## Fe3Rh4 (I4/mmm)
r2SCAN meta-GGA results
magnetic moment per formula unit: 13.72 μB